Calculated properties

In2AlF9 in P321, electrons
functional: HSE06 + SOC
maximum power factor per unit relaxation time (PF/τ) at 300 K: 3.0 ×10¹⁰ W/(m K² s)
maximum power factor per unit relaxation time (PF/τ) at 600 K: 8.3 ×10¹⁰ W/(m K² s)
maximum power factor per unit relaxation time (PF/τ) at 900 K: 15 ×10¹⁰ W/(m K² s)

Mg2PO4Cl in Pna21, holes
functional: HSE06 + SOC
remark: The holes are so heavy that they may hop rather than move in bands, which the calculation assumes
maximum power factor per unit relaxation time (PF/τ) at 300 K: 3.5 ×10¹⁰ W/(m K² s)
maximum power factor per unit relaxation time (PF/τ) at 600 K: 4.6 ×10¹⁰ W/(m K² s)
maximum power factor per unit relaxation time (PF/τ) at 900 K: 4.9 ×10¹⁰ W/(m K² s)

wadeite-type K2Si4O9, electrons as charge carriers
functional: r2SCAN + SOC
maximum power factor per unit relaxation time (PF/τ) at 300 K: 2.9 ×10¹⁰ W/(m K² s)
maximum power factor per unit relaxation time (PF/τ) at 600 K: 7.7 ×10¹⁰ W/(m K² s)
maximum power factor per unit relaxation time (PF/τ) at 900 K: 15 ×10¹⁰ W/(m K² s)

Ag2BeSnSe4 in I-42m, holes
functional: HSE06 + SOC
(S²σ/τ)_max at T = 300 K subject to abs(S) ≥ 100 μV/K: 12 ×10¹⁰ W/(m K² s)

MoCaSr2O6 in Pmmn, holes
functional: r2SCAN + SOC
maximum power factor per unit relaxation time (PF/τ) at 300 K: 14 ×10¹⁰ W/(m K² s)
maximum power factor per unit relaxation time (PF/τ) at 600 K: 36 ×10¹⁰ W/(m K² s)
maximum power factor per unit relaxation time (PF/τ) at 900 K: 49 ×10¹⁰ W/(m K² s)

ZrAlSbO6 in P42nm, electrons as charge carriers
functional: HSE06 + SOC
(S²σ/τ)_max at T = 600 K subject to abs(S) ≥ 100 μV/K: 15 ×10¹⁰ W/(m K² s)

CrZnO4 in Cmcm, holes
functional: r2SCAN + SOC
(S²σ/τ)_max at T = 300 K subject to abs(S) ≥ 100 μV/K: 5.7 ×10¹⁰ W/(m K² s)

BeCdSi2P4 in I-4, holes
functional: HSE06 + SOC
maximum power factor per unit relaxation time (PF/τ) at 300 K: 20 ×10¹⁰ W/(m K² s)
maximum power factor per unit relaxation time (PF/τ) at 600 K: 61 ×10¹⁰ W/(m K² s)
maximum power factor per unit relaxation time (PF/τ) at 900 K: 97 ×10¹⁰ W/(m K² s)

SrGeO4H2 in I-42d, electrons as charge carriers
functional: r2SCAN + SOC
maximum power factor per unit relaxation time (PF/τ) at 300 K: 2.7 ×10¹⁰ W/(m K² s)
maximum power factor per unit relaxation time (PF/τ) at 600 K: 7.5 ×10¹⁰ W/(m K² s)
maximum power factor per unit relaxation time (PF/τ) at 900 K: 13 ×10¹⁰ W/(m K² s)

Bi3AsTe3 in P21/m, holes
functional: r2SCAN + SOC
remark: The undoped crystal's own electrons and holes change the coefficient by 10 μV/K or more up to 10²⁰ per cm³ at 300 K, up to 10²¹ at 600 K and up to 10²¹ at 900 K, and the second set's often at heavier doping and lower temperature too. Those values, of which some even have their sign reversed, hang on the overlap, and on giving electrons and holes the same relaxation time. r2SCAN can close a real gap. HSE06 gives these bands no gap
maximum power factor per unit relaxation time (PF/τ) at 300 K: 6.7 ×10¹⁰ W/(m K² s)
maximum power factor per unit relaxation time (PF/τ) at 600 K: 14 ×10¹⁰ W/(m K² s)
maximum power factor per unit relaxation time (PF/τ) at 900 K: 5.5 ×10¹⁰ W/(m K² s)

ordered Ba0.5Ca0.5As in P-6m2, electrons as charge carriers
functional: HSE06 + SOC
(S²σ/τ)_max at T = 600 K subject to abs(S) ≥ 100 μV/K: 12 ×10¹⁰ W/(m K² s)
(S²σ/τ)_max at T = 900 K subject to abs(S) ≥ 100 μV/K: 26 ×10¹⁰ W/(m K² s)

double perovskite UZnBa2O6, electrons as charge carriers
functional: r2SCAN + SOC
remark: The undoped crystal's own electrons and holes change the coefficient by 10 μV/K or more up to 10¹⁹ per cm³ at 900 K, and the second set's often at heavier doping and lower temperature too. Those values, of which some even have their sign reversed, hang on the gap, and on giving electrons and holes the same relaxation time. r2SCAN usually makes a gap too narrow. HSE06 gives these bands a gap of 3.27 eV; The electrons are so heavy that they may hop rather than move in bands, which the calculation assumes
maximum power factor per unit relaxation time (PF/τ) at 300 K: 0.16 ×10¹⁰ W/(m K² s)
maximum power factor per unit relaxation time (PF/τ) at 600 K: 0.081 ×10¹⁰ W/(m K² s)
maximum power factor per unit relaxation time (PF/τ) at 900 K: 0.054 ×10¹⁰ W/(m K² s)

PbO2 in C2/m, holes
functional: r2SCAN + SOC
remark: The undoped crystal's own electrons and holes change the coefficient by 10 μV/K or more up to 10¹⁹ per cm³ at 300 K, up to 10²⁰ at 600 K and up to 10²¹ at 900 K, and the second set's often at heavier doping and lower temperature too. Those values, of which some even have their sign reversed, hang on the gap, and on giving electrons and holes the same relaxation time. r2SCAN usually makes a gap too narrow. HSE06 gives these bands a gap of 0.77 eV
maximum power factor per unit relaxation time (PF/τ) at 300 K: 18 ×10¹⁰ W/(m K² s)
maximum power factor per unit relaxation time (PF/τ) at 600 K: 28 ×10¹⁰ W/(m K² s)
maximum power factor per unit relaxation time (PF/τ) at 900 K: 21 ×10¹⁰ W/(m K² s)

ZrCu2Ba2S5 in C2/m, holes
functional: r2SCAN + SOC
remark: The undoped crystal's own electrons and holes change the coefficient by 10 μV/K or more up to 10¹⁹ per cm³ at 600 K and up to 10²⁰ at 900 K, and the second set's often at heavier doping and lower temperature too. Those values, of which some even have their sign reversed, hang on the gap, and on giving electrons and holes the same relaxation time. r2SCAN usually makes a gap too narrow. HSE06 gives these bands a gap of 0.95 eV
(S²σ/τ)_max at T = 300 K subject to abs(S) ≥ 100 μV/K: 4.6 ×10¹⁰ W/(m K² s)

AlNaP2S6 in Fdd2, electrons as charge carriers
functional: HSE06 + SOC
maximum power factor per unit relaxation time (PF/τ) at 300 K: 7.0 ×10¹⁰ W/(m K² s)
maximum power factor per unit relaxation time (PF/τ) at 600 K: 17 ×10¹⁰ W/(m K² s)
maximum power factor per unit relaxation time (PF/τ) at 900 K: 24 ×10¹⁰ W/(m K² s)

GaAgSeS in I212121, holes
functional: HSE06 + SOC
maximum power factor per unit relaxation time (PF/τ) at 300 K: 16 ×10¹⁰ W/(m K² s)
maximum power factor per unit relaxation time (PF/τ) at 600 K: 35 ×10¹⁰ W/(m K² s)
maximum power factor per unit relaxation time (PF/τ) at 900 K: 46 ×10¹⁰ W/(m K² s)

ordered Ge0.1875Si0.8125 in P1, holes
functional: HSE06 + SOC
maximum power factor per unit relaxation time (PF/τ) at 300 K: 11 ×10¹⁰ W/(m K² s)
maximum power factor per unit relaxation time (PF/τ) at 600 K: 34 ×10¹⁰ W/(m K² s)
maximum power factor per unit relaxation time (PF/τ) at 900 K: 58 ×10¹⁰ W/(m K² s)

HP2-SiS2, holes
functional: HSE06 + SOC
maximum power factor per unit relaxation time (PF/τ) at 300 K: 7.3 ×10¹⁰ W/(m K² s)
maximum power factor per unit relaxation time (PF/τ) at 600 K: 9.1 ×10¹⁰ W/(m K² s)

kesterite SnBeCu2Se4, electrons as charge carriers
functional: HSE06 + SOC
maximum power factor per unit relaxation time (PF/τ) at 300 K: 4.9 ×10¹⁰ W/(m K² s)
maximum power factor per unit relaxation time (PF/τ) at 600 K: 15 ×10¹⁰ W/(m K² s)
maximum power factor per unit relaxation time (PF/τ) at 900 K: 26 ×10¹⁰ W/(m K² s)

NbTaO5 in Cc, holes
functional: r2SCAN + SOC
maximum power factor per unit relaxation time (PF/τ) at 300 K: 13 ×10¹⁰ W/(m K² s)
maximum power factor per unit relaxation time (PF/τ) at 600 K: 28 ×10¹⁰ W/(m K² s)
maximum power factor per unit relaxation time (PF/τ) at 900 K: 36 ×10¹⁰ W/(m K² s)

Rb2PtC4N4 in Imma, electrons as charge carriers
functional: r2SCAN + SOC
(S²σ/τ)_max at T = 300 K subject to abs(S) ≥ 100 μV/K: 7.3 ×10¹⁰ W/(m K² s)

Cu3AsSeS3 in Cm, electrons as charge carriers
functional: HSE06 + SOC
(S²σ/τ)_max at T = 300 K subject to abs(S) ≥ 100 μV/K: 3.1 ×10¹⁰ W/(m K² s)

elpasolite-type N2H8NaAlF6, holes
functional: r2SCAN + SOC
remark: The holes are so heavy that they may hop rather than move in bands, which the calculation assumes
maximum power factor per unit relaxation time (PF/τ) at 300 K: 19 ×10¹⁰ W/(m K² s)
maximum power factor per unit relaxation time (PF/τ) at 600 K: 17 ×10¹⁰ W/(m K² s)
maximum power factor per unit relaxation time (PF/τ) at 900 K: 15 ×10¹⁰ W/(m K² s)

BiSbTe2S in R3m, electrons as charge carriers
functional: HSE06 + SOC
maximum power factor per unit relaxation time (PF/τ) at 600 K: 6.7 ×10¹⁰ W/(m K² s)
maximum power factor per unit relaxation time (PF/τ) at 900 K: 15 ×10¹⁰ W/(m K² s)